Calculated properties

r²SCAN+rVV10 with HSE06 band edges predicts that the point defect Se(Si) in silicon diselenide (SiSe₂) (I4/mcm, no. 140) (remark: further charges may be stable) has a ZPL for capture of a valence-band hole (initial charge state -1) of 1.64 eV, a Franck–Condon shift for hole capture at charge -1 of 0.82 eV, an average phonon energy ⟨ħω⟩ for hole trapping at a defect of charge -1 of 14 meV, a lower-bound Huang-Rhys factor for capture of a hole by the defect with charge -1 of 60.5, a classical NMP hole-capture barrier (initial charge state -1) of 0.20 eV and a peak photon energy emitted if hole capture by the -1 charge state is radiative of 0.82 eV.
r²SCAN with HSE06 band edges predicts that the point defect Va(O) in Sr₂Ca(BO₃)₂ (R-3m, no. 166) (remark: further charges may be stable; The perfect crystal gains by a distortion that a defect or a carrier set off in another calculation, so it is probably unstable at 0 K, and these numbers are for the undistorted form) has a ZPL for capture of a valence-band hole (initial charge state +1) of 2.67 eV, a Franck–Condon shift for hole capture at charge +1 of 2.15 eV, an average phonon energy ⟨ħω⟩ for hole trapping at a defect of charge +1 of 78 meV, a lower-bound Huang-Rhys factor for capture of a hole by the defect with charge +1 of 27.5 and a classical NMP hole-capture barrier (initial charge state +1) of 0.03 eV.
r²SCAN with HSE06 band edges gives the point defect Li(Sr) in strontium nitrate (Sr(NO₃)₂) (Pa-3, no. 205) (remark: further charges may be stable) a zero-phonon line energy E_ZPL for capture of an electron by the defect with charge 0 of 3.44 eV, a relaxation energy for electron capture in charge state 0 of 1.05 eV, an average phonon energy ⟨ħω⟩ for electron trapping at a defect of charge 0 of 81 meV, a classical NMP barrier (e⁻ capture, initial charge state 0) of 1.35 eV, a PL peak position for radiative electron capture by the 0 charge state of 2.39 eV and a photoluminescence linewidth at room temperature for recombination of a conduction-band electron with the defect in charge state 0 of 0.72 eV.
r²SCAN with HSE06 band edges gives the point defect O(N) in Mg₃MoN₄ (Pmn2₁, no. 31) (crystallographic site 4b, atomic coordinates (0.23, 0.68, 0.6)) (remark: further charges may be stable) a ZPL for capture of a valence-band hole (initial charge state 0) of 3.32 eV, a Franck–Condon shift for hole capture at charge 0 of 0.82 eV, an average phonon energy ⟨ħω⟩ for hole trapping at a defect of charge 0 of 81 meV, a lower-bound Huang-Rhys factor for capture of a hole by the defect with charge 0 of 10.2, a classical NMP hole-capture barrier (initial charge state 0) of 1.90 eV and a peak photon energy emitted if hole capture by the 0 charge state is radiative of 2.50 eV.
r²SCAN with HSE06 band edges predicts that the point defect Al(Si) in BaSc₂Si₃O₁₀ (P2₁/m, no. 11) (site multiplicity 2, Wyckoff letter e, coordinates 0.43 0.25 0.01) (remark: further charges may be stable) has a zero-phonon line energy E_ZPL for capture of an electron by the defect with charge 0 of 5.54 eV, a relaxation energy for electron capture in charge state 0 of 1.30 eV, an average phonon energy ⟨ħω⟩ for electron trapping at a defect of charge 0 of 68 meV, a Huang–Rhys factor S (lower bound, electron capture, q = 0) of 19.0, a classical NMP barrier (e⁻ capture, initial charge state 0) of 3.46 eV and a PL peak position for radiative electron capture by the 0 charge state of 4.24 eV.
r²SCAN with HSE06 band edges predicts that the point defect C(N) in LaMg₂NbN₄ (Pmn2₁, no. 31) (2a position with (x, y, z) = (0, 0.14, 0.53)) has a zero-phonon line energy E_ZPL for capture of an electron by the defect with charge 0 of 2.02 eV, a relaxation energy for electron capture in charge state 0 of 0.44 eV, an average phonon energy ⟨ħω⟩ for electron trapping at a defect of charge 0 of 67 meV, a Huang–Rhys factor S (lower bound, electron capture, q = 0) of 6.6 and a PL peak position for radiative electron capture by the 0 charge state of 1.58 eV.
r²SCAN+rVV10 with HSE06 band edges predicts that Mn on Sn's site in Sr2SnS4 (Ama2) (remark: further charges may be stable) has a zero-phonon line energy E_ZPL for capture of an electron by the defect with charge 0 of 1.86 eV.
r²SCAN+rVV10 with HSE06 band edges gives the point defect Va(Cs) in cesium peroxide (Cs₂O₂) (Immm, no. 71) (remark: further charges may be stable) a zero-phonon line energy E_ZPL for capture of an electron by the defect with charge 0 of 1.94 eV, a relaxation energy for electron capture in charge state 0 of 0.80 eV, an average phonon energy ⟨ħω⟩ for electron trapping at a defect of charge 0 of 89 meV, a classical NMP barrier (e⁻ capture, initial charge state 0) of 0.41 eV, a PL peak position for radiative electron capture by the 0 charge state of 1.15 eV and a photoluminescence linewidth at room temperature for recombination of a conduction-band electron with the defect in charge state 0 of 0.65 eV.
r²SCAN with HSE06 band edges predicts that the point defect Va(V) in brannerite-type zinc metavanadate (remark: further charges may be stable) has a ZPL for capture of a valence-band hole (initial charge state -5) of 2.27 eV, a Franck–Condon shift for hole capture at charge -5 of 0.51 eV, an average phonon energy ⟨ħω⟩ for hole trapping at a defect of charge -5 of 52 meV, a lower-bound Huang-Rhys factor for capture of a hole by the defect with charge -5 of 9.8, a classical NMP hole-capture barrier (initial charge state -5) of 1.54 eV and a peak photon energy emitted if hole capture by the -5 charge state is radiative of 1.76 eV.
r²SCAN with HSE06 band edges gives As vacancy in BeZnSi2As4 (I-4) a zero-phonon line energy E_ZPL for capture of an electron by the defect with charge 0 of 1.04 eV, a relaxation energy for electron capture in charge state 0 of 0.29 eV, an average phonon energy ⟨ħω⟩ for electron trapping at a defect of charge 0 of 28 meV, a Huang–Rhys factor S (lower bound, electron capture, q = 0) of 10.2, a classical NMP barrier (e⁻ capture, initial charge state 0) of 0.49 eV and a PL peak position for radiative electron capture by the 0 charge state of 0.75 eV.
r²SCAN with HSE06 band edges gives the point defect Ruᵢ in LiMg₂RuH₇ (P6₃/mmc, no. 194) a ZPL for capture of a valence-band hole (initial charge state +1) of 2.79 eV, a Franck–Condon shift for hole capture at charge +1 of 0.77 eV, an average phonon energy ⟨ħω⟩ for hole trapping at a defect of charge +1 of 132 meV, a classical NMP hole-capture barrier (initial charge state +1) of 1.33 eV, a peak photon energy emitted if hole capture by the +1 charge state is radiative of 2.02 eV and an emission FWHM at room temperature for hole capture in charge state +1 of 0.75 eV.
r²SCAN with HSE06 band edges gives the point defect Va(Zr) in ordered CaHf₀.₅Zr₀.₅O₃ (P2₁/c, no. 14) a zero-phonon line energy E_ZPL for capture of an electron by the defect with charge 0 of 3.74 eV and a relaxation energy for electron capture in charge state 0 of 3.33 eV.
r²SCAN with HSE06 band edges gives the point defect Oᵢ in α-neodymium metaborate (remark: further charges may be stable) a zero-phonon line energy E_ZPL for capture of an electron by the defect with charge -1 of 5.18 eV, a relaxation energy for electron capture in charge state -1 of 1.68 eV, an average phonon energy ⟨ħω⟩ for electron trapping at a defect of charge -1 of 92 meV, a Huang–Rhys factor S (lower bound, electron capture, q = -1) of 18.4, a classical NMP barrier (e⁻ capture, initial charge state -1) of 1.82 eV and a PL peak position for radiative electron capture by the -1 charge state of 3.50 eV.
DFT-HSE06 gives interstitial Hf in HfO2 (P42/nmc) (remark: further charges may be stable) a ZPL for capture of a valence-band hole (initial charge state +3) of 4.18 eV and an average phonon energy ⟨ħω⟩ for hole trapping at a defect of charge +3 of 60 meV.
r²SCAN+rVV10 with HSE06 band edges predicts that the point defect In(Zn) in defect chalcopyrite zinc aluminum telluride (remark: further charges may be stable) has a ZPL for capture of a valence-band hole (initial charge state -1) of 1.82 eV, a Franck–Condon shift for hole capture at charge -1 of 0.60 eV, an average phonon energy ⟨ħω⟩ for hole trapping at a defect of charge -1 of 13 meV, a lower-bound Huang-Rhys factor for capture of a hole by the defect with charge -1 of 46.2, a classical NMP hole-capture barrier (initial charge state -1) of 0.62 eV and a peak photon energy emitted if hole capture by the -1 charge state is radiative of 1.22 eV.
r²SCAN with HSE06 band edges predicts that the point defect Bi(Ag) in AgBi₃O₂(PO₄)₂ (P1, no. 1) (remark: further charges may be stable) has a ZPL for capture of a valence-band hole (initial charge state +1) of 2.61 eV, a Franck–Condon shift for hole capture at charge +1 of 1.28 eV, an average phonon energy ⟨ħω⟩ for hole trapping at a defect of charge +1 of 42 meV, a lower-bound Huang-Rhys factor for capture of a hole by the defect with charge +1 of 30.7, a classical NMP hole-capture barrier (initial charge state +1) of 0.34 eV and a peak photon energy emitted if hole capture by the +1 charge state is radiative of 1.33 eV.
r²SCAN with HSE06 band edges gives the point defect Va(O) in K₂Ca₆Si₄O₁₅ (P2/c, no. 13) (4g (0.29, 0.49, 0.99)) (remark: further charges may be stable) a ZPL for capture of a valence-band hole (initial charge state 0) of 3.41 eV, a Franck–Condon shift for hole capture at charge 0 of 1.34 eV, an average phonon energy ⟨ħω⟩ for hole trapping at a defect of charge 0 of 69 meV, a lower-bound Huang-Rhys factor for capture of a hole by the defect with charge 0 of 19.4, a classical NMP hole-capture barrier (initial charge state 0) of 0.80 eV and a peak photon energy emitted if hole capture by the 0 charge state is radiative of 2.07 eV.
r²SCAN with HSE06 band edges gives the point defect Ca(Y) in yttrium fluoride (YF₃) (P6₃/m, no. 176) (remark: further charges may be stable) a zero-phonon line energy E_ZPL for capture of an electron by the defect with charge 0 of 7.90 eV, a relaxation energy for electron capture in charge state 0 of 2.91 eV, an average phonon energy ⟨ħω⟩ for electron trapping at a defect of charge 0 of 48 meV, a Huang–Rhys factor S (lower bound, electron capture, q = 0) of 60.3, a classical NMP barrier (e⁻ capture, initial charge state 0) of 2.13 eV and a PL peak position for radiative electron capture by the 0 charge state of 4.99 eV.
r²SCAN with HSE06 band edges gives the point defect Va(Rh) in RhSbS₃ (Pnma, no. 62) (remark: further charges may be stable) a ZPL for capture of a valence-band hole (initial charge state -2) of 0.82 eV, a Franck–Condon shift for hole capture at charge -2 of 0.20 eV, an average phonon energy ⟨ħω⟩ for hole trapping at a defect of charge -2 of 13 meV, a classical NMP hole-capture barrier (initial charge state -2) of 0.47 eV, a peak photon energy emitted if hole capture by the -2 charge state is radiative of 0.61 eV and an emission FWHM at room temperature for hole capture in charge state -2 of 0.24 eV.
r²SCAN with HSE06 band edges gives N on Se's site in BiIrSe (P213) a ZPL for capture of a valence-band hole (initial charge state -1) of 0.66 eV, a Franck–Condon shift for hole capture at charge -1 of 0.52 eV, an average phonon energy ⟨ħω⟩ for hole trapping at a defect of charge -1 of 9 meV, a lower-bound Huang-Rhys factor for capture of a hole by the defect with charge -1 of 57.9 and a classical NMP hole-capture barrier (initial charge state -1) of 0.01 eV.
r²SCAN with HSE06 band edges predicts that the point defect N(O) in lithium metagermanate (Li₂GeO₃) (Cmc2₁, no. 36) (4a position with (x, y, z) = (0, 0.37, 0.86)) (remark: further charges may be stable) has a zero-phonon line energy E_ZPL for capture of an electron by the defect with charge 0 of 3.23 eV, an average phonon energy ⟨ħω⟩ for electron trapping at a defect of charge 0 of 68 meV and a PL peak position for radiative electron capture by the 0 charge state of 1.99 eV.
r²SCAN+rVV10 with HSE06 band edges predicts that the point defect Al(Ge) in K₄GeSe₄ (P-43n, no. 218) (crystallographic site 6c, frac. coords. [0.25, 0.5, 0]) has a zero-phonon line energy E_ZPL for capture of an electron by the defect with charge 0 of 2.25 eV, a relaxation energy for electron capture in charge state 0 of 0.92 eV, an average phonon energy ⟨ħω⟩ for electron trapping at a defect of charge 0 of 21 meV, a Huang–Rhys factor S (lower bound, electron capture, q = 0) of 42.8, a classical NMP barrier (e⁻ capture, initial charge state 0) of 0.49 eV and a PL peak position for radiative electron capture by the 0 charge state of 1.34 eV.
r²SCAN+rVV10 with HSE06 band edges gives Te vacancy in MgZnTeSe (R3m) a ZPL for capture of a valence-band hole (initial charge state +1) of 1.52 eV, a Franck–Condon shift for hole capture at charge +1 of 0.96 eV, an average phonon energy ⟨ħω⟩ for hole trapping at a defect of charge +1 of 16 meV, a lower-bound Huang-Rhys factor for capture of a hole by the defect with charge +1 of 60.7, a classical NMP hole-capture barrier (initial charge state +1) of 0.08 eV and a peak photon energy emitted if hole capture by the +1 charge state is radiative of 0.57 eV.
r²SCAN with HSE06 band edges predicts that the point defect Eu(Sr) in BaSr₂MgSi₂O₈ (P-3m1, no. 164) (remark: Its formation energy is below zero at every Fermi level, so either the crystal takes up this defect in bulk, or a competing phase that would limit it isn't listed) has a zero-phonon line energy E_ZPL for capture of an electron by the defect with charge +1 of 3.99 eV, an average phonon energy ⟨ħω⟩ for electron trapping at a defect of charge +1 of 67 meV and a PL peak position for radiative electron capture by the +1 charge state of 3.03 eV.
r²SCAN with HSE06 band edges predicts that Na on Cs's site in Cs2SO4 (Pnma) (site 4c at 0.01 0.25 0.2) has a zero-phonon line energy E_ZPL for capture of an electron by the defect with charge +1 of 5.88 eV, a relaxation energy for electron capture in charge state +1 of 1.28 eV, an average phonon energy ⟨ħω⟩ for electron trapping at a defect of charge +1 of 78 meV, a classical NMP barrier (e⁻ capture, initial charge state +1) of 4.16 eV, a PL peak position for radiative electron capture by the +1 charge state of 4.61 eV and a photoluminescence linewidth at room temperature for recombination of a conduction-band electron with the defect in charge state +1 of 0.78 eV.
r²SCAN with HSE06 band edges predicts that Er on Ag's site in Ag3AsS4 (Pmn21) (site 2a at 0 0.15 0) (remark: further charges may be stable) has a ZPL for capture of a valence-band hole (initial charge state 0) of 0.83 eV, a Franck–Condon shift for hole capture at charge 0 of 0.33 eV, an average phonon energy ⟨ħω⟩ for hole trapping at a defect of charge 0 of 19 meV, a classical NMP hole-capture barrier (initial charge state 0) of 0.18 eV, a peak photon energy emitted if hole capture by the 0 charge state is radiative of 0.49 eV and an emission FWHM at room temperature for hole capture in charge state 0 of 0.32 eV.
r²SCAN with HSE06 band edges gives Ga on N's site in Mg2GaPN4 (Pmn21) (site 4b at 0.22 0.81 0.09) (remark: further charges may be stable) a ZPL for capture of a valence-band hole (initial charge state 0) of 2.33 eV, a Franck–Condon shift for hole capture at charge 0 of 0.65 eV, an average phonon energy ⟨ħω⟩ for hole trapping at a defect of charge 0 of 64 meV, a lower-bound Huang-Rhys factor for capture of a hole by the defect with charge 0 of 10.2, a classical NMP hole-capture barrier (initial charge state 0) of 1.10 eV and a peak photon energy emitted if hole capture by the 0 charge state is radiative of 1.68 eV.
r²SCAN with HSE06 band edges predicts that the point defect Va(Sb) in IrSb₂ (P2₁/c, no. 14) (site multiplicity 4, Wyckoff letter e, coordinates 0.35 0.13 0.62) (remark: further charges may be stable) has a ZPL for capture of a valence-band hole (initial charge state -1) of 0.40 eV, a Franck–Condon shift for hole capture at charge -1 of 0.07 eV, a peak photon energy emitted if hole capture by the -1 charge state is radiative of 0.34 eV and an emission FWHM at room temperature for hole capture in charge state -1 of 0.14 eV.
r²SCAN with HSE06 band edges predicts that the point defect O(P) in SrAgP (P6₃/mmc, no. 194) has a zero-phonon line energy E_ZPL for capture of an electron by the defect with charge 0 of 0.45 eV, a relaxation energy for electron capture in charge state 0 of 0.28 eV, an average phonon energy ⟨ħω⟩ for electron trapping at a defect of charge 0 of 18 meV, a Huang–Rhys factor S (lower bound, electron capture, q = 0) of 15.5 and a classical NMP barrier (e⁻ capture, initial charge state 0) of 0.03 eV.
r²SCAN with HSE06 band edges gives the point defect Ba(Hf) in Ba₃HfF₁₀ (Cmcm, no. 63) a zero-phonon line energy E_ZPL for capture of an electron by the defect with charge -1 of 6.83 eV, a relaxation energy for electron capture in charge state -1 of 0.80 eV, an average phonon energy ⟨ħω⟩ for electron trapping at a defect of charge -1 of 39 meV, a Huang–Rhys factor S (lower bound, electron capture, q = -1) of 20.4 and a PL peak position for radiative electron capture by the -1 charge state of 6.03 eV.
r²SCAN with HSE06 band edges predicts that the point defect N(O) in Ba₄Zr₃O₁₀ (I4/mmm, no. 139) (crystallographic site 4c, frac. coords. [0, 0.5, 0]) (remark: further charges may be stable) has a zero-phonon line energy E_ZPL for capture of an electron by the defect with charge 0 of 2.71 eV.
r²SCAN+rVV10 with HSE06 band edges gives interstitial Al in h-BN (P63/mmc) (remark: further charges may be stable) a zero-phonon line energy E_ZPL for capture of an electron by the defect with charge +3 of 3.72 eV, a relaxation energy for electron capture in charge state +3 of 1.19 eV, an average phonon energy ⟨ħω⟩ for electron trapping at a defect of charge +3 of 46 meV, a Huang–Rhys factor S (lower bound, electron capture, q = +3) of 26.2, a classical NMP barrier (e⁻ capture, initial charge state +3) of 1.34 eV and a PL peak position for radiative electron capture by the +3 charge state of 2.53 eV.